Simulation summary

compound  space group  method  remark  result
Sc2RuIn  Fm-3m  PBE  -  volume of the conventional unit cell (Z = 4) 308.5 Å³
trigonal RuIr₂Si₂  P3̄m1  PBEsol  -  volume of the unit cell (Z = 1) 69.41 Å³
cubic CaMg₂₆Se₂₇  Fm3̄m  r2SCANh  -  unit-cell volume 4452 Å³; number of atoms in the cell 216
tetragonal MnNi₂Al₅  I4/mmm  SCAN  -  unit cell volume 208.1 Å³; number of formula units Z 2
CuInGeTe3Se  P1  HSE06  -  volume of the conventional unit cell (7 atoms) 208.8 Å³
trigonal InGa₂As₂Sb  P3m1  SCAN  -  cell volume 159.4 Å³; number of atoms in the cell 6; volume per atom 26.56 Å³
Ga2GeTe2  P3m1  r2SCAN+D4  -  unit cell volume 289.3 Å³; number of formula units Z 2; volume per atom 28.93 Å³
BIBO (BiB₃O₆)  -  r²SCAN  -  cell volume V 227.4 Å³; number of atoms in the cell 20; volume per atom 11.37 Å³
orthorhombic Al₃PAs₂  Imm2  PBEsol  -  unit cell volume (12 atoms) 264.8 Å³
CuAu-I-type PtMn  -  SevenNet-l3i5 (machine-learned potential)  doubtful: it relaxed to a cell whose proportions differ from the given one's by over 8%  cell volume V (2 atoms) 30.43 Å³
tetragonal Ta₄WCr  P4/mmm  HSE12  -  conventional cell volume 99.55 Å³; number of formula units Z 1; volume per atom 16.59 Å³
orthorhombic Sc₃Ti₃Rh₄In₆  Amm2  MACE-MPA-0 (machine-learned potential)  -  unit cell volume (Z = 2) 597.7 Å³
orthorhombic WS₃  Imma  SCAN+rVV10  -  unit cell volume (Z = 4) 304.4 Å³
cubic NaAg₂AlF₆  Fm3̄m  r²SCAN  -  unit cell volume (Z = 4) 490.1 Å³
tetragonal Cu₂CdI₄  I4̄2m  r2SCAN+rVV10  -  conventional cell volume 448.3 Å³; number of atoms in the cell 14
monoclinic C₁₈H₁₂Br₂  P2₁/c  r2SCAN+rVV10  -  volume of the conventional unit cell 677.8 Å³; number of formula units Z 2
trigonal ordered Mg₀.₅Cd₀.₅S₀.₇₅Te₀.₂₅  P3m1  r²SCAN  -  unit cell volume 210.7 Å³; number of atoms in the cell 8
cubic ScZrSi₄  F4̄3m  LDA  -  conventional cell volume (24 atoms) 354.9 Å³
KCuCl3  C2/m  HSE06  -  conventional cell volume (10 atoms) 296.0 Å³
rhombohedral Sn₃ZnTe₄  R3̄m  PET-MAD-S 1.6 (machine-learned potential)  -  volume of the conventional unit cell (hexagonal axes, Z = 3) 719.0 Å³
monoclinic Fe₂V₂O₅F₃  Pm  r2SCAN+U  -  unit cell volume 129.1 Å³; number of atoms in the cell 12
tetragonal BaSrCa₂P₂O  I4mm  MACE-MPA-0 (machine-learned potential)  -  unit cell volume 349.0 Å³; number of atoms in the cell 14
TlZrS2Cl  P21/m  HSE06  -  unit-cell volume (Z = 2) 273.8 Å³
VCr2MgB4  Pmmm  PBEsol  -  unit-cell volume 73.59 Å³; number of atoms in the cell 8; volume per atom 9.199 Å³
Ni2Au  P-3m1  EAM (force field)  -  volume of the unit cell 39.91 Å³; number of formula units Z 1; volume per atom 13.30 Å³
orthorhombic IrB  Cmcm  HSE06  -  unit cell volume (Z = 4) 81.47 Å³; volume per atom 10.18 Å³
cubic TaCoNiAl  F4̄3m  PBEsol  -  unit-cell volume 205.1 Å³; number of atoms in the cell 16
cubic perovskite CsGeBr₃  -  PET-OMat-S+D3(BJ) (machine-learned potential)  -  unit-cell volume (5 atoms) 170.0 Å³
hexagonal Cs₃OI  P6₃/mmc  SevenNet-l3i5 (machine-learned potential)  -  unit cell volume 426.7 Å³; number of formula units Z 2
TiSnPtS6  P3m1  r2SCAN+rVV10  -  unit-cell volume (Z = 1) 184.7 Å³
monoclinic Li₄(OH)₃Br  P2₁/m  r²SCAN  -  unit cell volume (Z = 2) 262.9 Å³
BeCdHgSe3  Cm  r²SCAN  -  unit-cell volume (12 atoms) 295.1 Å³